* triclinic TeSe3O (#1): r²SCAN+rVV10 elastic constant (C45) -0.4 GPa, elastic constant (C46) -0.5 GPa, elastic constant (C56) 4.3 GPa